Simulation summary

Formula  Space group  System  Method  Result
SmAgSe2  P3m1, no. 156  temperature: 300, carriers: holes, doping: 19  r²SCAN  mobility of holes at 300 K by AMSET along the second-best axis 35 cm²/(V s); conductivity with 10¹⁹ holes per cm³ at 300 K by AMSET 76 S/cm; holes' deformation potential 1.8 eV
AgAlP2S6  C2  -  rev-vdW-DF2  calculated band gap 1.6 eV
Li3ClF6  Cm, no. 8  -  HSE  electronic permittivity 2.16; lowest optical vibration at Γ -57 cm⁻¹; highest vibration at Γ, with the longitudinal shift 761 cm⁻¹
Tl2Pd3AuSe6  P-3m1, no. 164  -  phonons alone in r2SCAN, at 300 K  mean free path of electrons at 300 K in r2SCAN 1.0 nm
K4ZrTe3Se  Pnma, no. 62  -  an independent-particle absorption spectrum (r2SCAN+rVV10, shifted to HSE06's gap)  birefringence at 589 nm 0.093; refractive index at 589 nm 2.26; calculated height of the onset of absorption above the band gap 0.04 eV
Au4Tl3  R-3m, no. 166  -  PET-OMAD  rise of pressure for each kelvin at fixed volume and 300 K by a learned potential 4.86 MPa/K
Mn4AsF5  C2, no. 5  -  r2SCAN+U  formation energy -2.2 eV/atom
Ag2SrSiTe4  I222, no. 23  -  r²SCAN  formation energy -0.6 eV/atom